Calculated properties

chalcopyrite zinc silicon phosphide [I-42d] was studied in diffusion Monte Carlo on cohesion (with LDA's fixed nodes, against r²SCAN+rVV10), where its ΔE_coh (DMC − DFT) equals -0.31 eV/atom.

Within diffusion Monte Carlo on cohesion (with LDA's fixed nodes, against r²SCAN), cubic Ba2MgSeO6 [Fm-3m] is found to have a ΔE_coh (DMC − DFT) of -0.11 eV/atom.